FeTi6S12 (space group C2/m); r²SCAN; plasma frequency: 1.46 eV; root mean square (RMS) electron velocity on the Fermi surface: 2.45 ×10⁵ m/s; ρ0 × λ: 59.7 ×10⁻¹⁶ Ω m²; smallest principal plasma frequency: 1.03 eV; maximum Drude plasma frequency: 1.73 eV; ρ × λ (best axis): 43.3 ×10⁻¹⁶ Ω m²
tetragonal ZrYN2 (space group P4/mmm, #123); HSE12; computed E_gap: 0.00 eV
(10-10)-oriented hexagonal V3Se4 surface (space group P6_3/m, #176); GGA-PBEsol; surface energy γ: 0.66 J m-2
(1-10)-oriented triclinic PdZn24Ca7O32 surface (space group P1, #1); r²SCAN; surface energy γ: 0.76 J m-2
cubic Ni3CoSi8 (space group Pm-3m, #221); r²SCAN; modulus of rigidity (G): 86 GPa; Young's modulus E: 222 GPa
Zr2Pt2GaSb (space group I-42d), +2.4% uniaxial strain along [110]; r²SCAN (remark: without LO-TO splitting); ω_max(Γ): 231 1/cm
orthorhombic GaBi3S6 (space group Cmc2_1, #36), Ga-on-Bi antisite, site 8b at 0.19 0.4 0.07, in the growth that favours it most; r2SCAN+rVV10 with HSE06 band edges; E_f(q = +4, EF = E_VBM): -2.98 eV; E_f(q = +3, EF = E_VBM): -1.98 eV; E_f(q = +2, EF = E_VBM): -1.81 eV; E_f(q = 0, EF = E_VBM): 1.04 eV; E_f(q = -1, EF = E_VBM): 2.96 eV; E_f(q = -2, EF = E_VBM): 4.64 eV
monoclinic MnLiF4 (space group P2_1/c, #14); r2SCAN+U; heat of formation: -2.94 eV per atom
trigonal Ga2Au2AgBa (space group P-3m1, #164); r²SCAN; wavelength of the reflectance dip: 460 nm; R at the reflectance dip: 49 %
monoclinic Zr2YTe3 (space group Cm, #8); r2SCAN+rVV10; computed E_gap: 0.00 eV
Hf10C9 (space group P-1); r²SCAN; volumetric mass density: 12.57 g/cm3; energy relative to competing phases: 3 meV atom⁻¹; cohesive energy: 8.01 eV per atom; electronic density of states at the Fermi level N(EF): 0.23 per eV per atom
cubic BiCs3Te3 (space group P2_13, #198), temperature: 300; r2SCAN+rVV10; maximum directional lattice thermal conductivity at 300 K from the Boltzmann transport equation with r2SCAN: 0.18 W m⁻¹ K⁻¹; average lattice thermal conductivity κL at 300 K without isotope scattering (Boltzmann transport equation, r2SCAN): 0.18 W m⁻¹ K⁻¹; relative weight of four-phonon processes in the scattering of heat-conducting phonons at 300 K (r2SCAN Boltzmann transport): 11.0 %; κ-weighted median phonon MFP (r2SCAN, BTE, 300 K): 9.4 nm; κph,a (300 K, r2SCAN BTE): 0.18 W m⁻¹ K⁻¹; κ_lat,b (300 K, BTE, r2SCAN): 0.18 W m⁻¹ K⁻¹
rhombohedral InAgTeSe (space group R3m, #160); r2SCAN+rVV10; stiffness coefficient c11: 63.0 GPa; stiffness coefficient c12: 49.1 GPa; stiffness coefficient c13: 35.1 GPa; stiffness coefficient c33: 65.2 GPa; stiffness coefficient c44: 9.3 GPa; stiffness coefficient c14: -4.1 GPa
hexagonal PbAgNd (space group P6_3mc, #186); r²SCAN; neodymium 5d occupation number per atom: 2.2; occupied Nd 5d band centre relative to EF: -2.28 eV; silver 4d occupation number per atom: 9.8; occupied Ag 4d band centre relative to EF: -5.30 eV; lead 6s occupation number per atom: 1.5; occupied Pb 6s band centre relative to EF: -9.19 eV
GeSCl2 (space group Pnna); r2SCAN+rVV10; stiffness coefficient c44: 6.5 GPa; stiffness coefficient c55: 3.4 GPa; stiffness coefficient c66: 5.8 GPa
triclinic Hg2OCl (space group P-1, #2), S dopant on an O site, 1 in 8; GW (G0W0@r2SCAN); computed max. energy gap near EF: 2.727 eV; computed electronic gap between occupied and empty levels: 2.727 eV
Sc2PdPtGa4 (space group Amm2); r²SCAN; stiffness coefficient c44: 42.5 GPa; stiffness coefficient c55: 71.0 GPa; stiffness coefficient c66: 86.1 GPa
monoclinic SnBa3P3 (space group P2_1/c, #14); r2SCAN+rVV10; splitting of the top two valence bands: 0.34 eV
C2H4N4O3S (space group P21/c); r2SCAN+rVV10; electron effective mass m*: 1.60 m0
triclinic C22H26N4O4 (space group P-1, #2); r2SCAN+rVV10 shifted to the HSE06 gap; refractive index in the long-wavelength limit: 1.69; electronic contribution to the dielectric constant: 2.85; n(589 nm): 1.72; zero-frequency electronic birefringence Δn(0): 0.174; double refraction for 589 nm light: 0.188; Abbe number: 36
rhombohedral Fe12LaB6 (space group R-3m, #166); r²SCAN; principal component of the electric field gradient at the lanthanum site: -0.89 ×10²¹ V/m²; EFG asymmetry parameter η at the La site: 0.00; La quadrupolar coupling magnitude: 4.41 MHz; highest La NQR frequency: 0.945 MHz; principal component of the electric field gradient at the boron site: 0.87 ×10²¹ V/m²; EFG asymmetry parameter η at the B site: 0.47
trigonal Al3In3N2As4 (space group P3m1, #156), neutral In vacancy (next to 4 As), 36-atom cell; v2-sregTM; DOS near EF (about ±0.4 eV): 0.227 states/eV per atom
SrSnP (space group P4/nmm); r2SCAN+rVV10; PDOS(EF) of strontium 4d orbitals per eV per atom of Sr: 0.10; PDOS(EF) of tin 5s orbitals per eV per atom of Sn: 0.044; PDOS(EF) of tin 5p orbitals per eV per atom of Sn: 0.35; PDOS(EF) of phosphorus 3p orbitals per eV per atom of P: 0.30
monoclinic In7Mg3 (space group C2/m, #12); r²SCAN; avg. Bader charge (Mg): 1.43 e; avg. Bader charge (In): -0.61 e
tetragonal GaAg6Mg2 (space group P4_2/mnm, #136); r²SCAN; ε′(633 nm): -16; optical dielectric constant (imaginary part, 633 nm): 12
tetragonal AlPdYSi2 (space group I-4m2, #119); GGA-PBEsol (remark: without LO-TO splitting); ω_max(Γ): 481 1/cm
VPO4F (space group C2/c), Fe substituting for V, 1 in 4; GGA-PBEsol; total spin moment per cell: 7 Bohr magnetons; highest spin magnetic moment among all atomic sites: 3.894 Bohr magnetons
tetragonal NbScGe (space group I4/mmm, #139); HSE (remark: doubtful: it includes the strain energy of another functional's geometry); heat of formation: -0.73 eV per atom
PtNi4 (space group I4/m); r²SCAN; DOS near EF (about ±0.2 eV): 1.162 states/eV per atom; spin polarisation in the vicinity of the Fermi level: -74.10 %; highest spin magnetic moment among all atomic sites: 0.831 Bohr magnetons
monoclinic Pd2BaS4 (space group P2_1/m, #11); r2SCAN+SOC (remark: The undoped crystal's own electrons and holes change the coefficient by 10 μV/K or more up to 10¹⁸ per cm³ at 900 K, and the second set's often at heavier doping and lower temperature too. Those values hang on the gap, and on giving electrons and holes the same relaxation time. r2SCAN usually makes a gap too narrow. HSE06 gives these bands a gap of 1.78 eV); electrical conductivity per relaxation time σ/τ of the undoped material at 600 K: 0.00032 ×10¹⁸ per Ω m s; electrical conductivity per relaxation time σ/τ of the undoped material at 900 K: 0.017 ×10¹⁸ per Ω m s
C6H8AgIN2 (space group P-1); r2SCAN and r2SCAN+rVV10; static k value: 4.2
orthorhombic GaHfScGe3 (space group Amm2, #38); r²SCAN; magnetic moment: 0.00 μ_B/atom